First-principles data

Task: estimate the r2SCAN+SOC result for PdC10N2H10Cl6 [P-1].
Answer: valence spin splitting 0.00 meV, valence spin splitting coefficient α 0.00 eV Å, conduction spin splitting 0.00 meV and conduction spin splitting coefficient α 0.00 eV Å

Q: What does r2SCAN+SOC give for SOCl2 [P21/c]?
A: The valence spin splitting is 0.00 meV, the valence spin splitting coefficient α is 0.00 eV Å, the conduction spin splitting is 0.00 meV and the conduction spin splitting coefficient α is 0.00 eV Å.

Task: estimate the r2SCAN+SOC result for C17H17N3 [P-1].
Answer: valence spin splitting 0.00 meV, valence spin splitting coefficient α 0.00 eV Å, conduction spin splitting 0.00 meV and conduction spin splitting coefficient α 0.00 eV Å

Task: estimate the r2SCAN+SOC result for TlGeI3 [Pnma].
Answer: valence spin splitting 0.00 meV, valence spin splitting coefficient α 0.00 eV Å, conduction spin splitting 0.00 meV and conduction spin splitting coefficient α 0.00 eV Å

Q: What does r2SCAN+SOC give for RbMoO3(IO3) [Pna21]?
A: The valence spin splitting is 6 meV and the conduction spin splitting is 4 meV.

Task: estimate the r2SCAN+SOC result for Cs2AgLuCl6 [Fm-3m].
Answer: valence spin splitting 0.00 meV, valence spin splitting coefficient α 0.00 eV Å, conduction spin splitting 0.00 meV and conduction spin splitting coefficient α 0.00 eV Å

Task: estimate the r2SCAN+SOC result for LuOCl [R-3m].
Answer: valence spin splitting 0.00 meV, valence spin splitting coefficient α 0.00 eV Å, conduction spin splitting 0.00 meV and conduction spin splitting coefficient α 0.00 eV Å

Q: What does r2SCAN+SOC give for Na2HfI6 [R-3]?
A: The valence spin splitting is 0.00 meV, the valence spin splitting coefficient α is 0.00 eV Å, the conduction spin splitting is 0.00 meV and the conduction spin splitting coefficient α is 0.00 eV Å.

Q: What does r2SCAN+SOC give for C12H8INO2 [Fdd2]?
A: The valence spin splitting is 0.00 meV and the conduction spin splitting is 1 meV.

Task: estimate the r2SCAN+SOC result for C8H13ClN4O3 [C2].
Answer: valence spin splitting 0.00 meV and conduction spin splitting 0.00 meV

Task: estimate the r2SCAN+SOC result for ordered Cs0.4Na0.6Cl [Immm].
Answer: valence spin splitting 0.00 meV, valence spin splitting coefficient α 0.00 eV Å, conduction spin splitting 0.00 meV and conduction spin splitting coefficient α 0.00 eV Å

Task: estimate the r2SCAN+SOC result for Na2BaPbBr6 [R3].
Answer: valence spin splitting 85 meV, conduction spin splitting 86 meV and conduction spin splitting coefficient α 0.31 eV Å

Task: estimate the r2SCAN+SOC result for C12H12Cl2N4O4Pd [Cc].
Answer: valence spin splitting 8 meV, valence spin splitting coefficient α 0.05 eV Å and conduction spin splitting 0.00 meV

Task: estimate the r2SCAN+SOC result for Ca2NF [Fd-3m].
Answer: valence spin splitting 0.00 meV, valence spin splitting coefficient α 0.00 eV Å, conduction spin splitting 0.00 meV and conduction spin splitting coefficient α 0.00 eV Å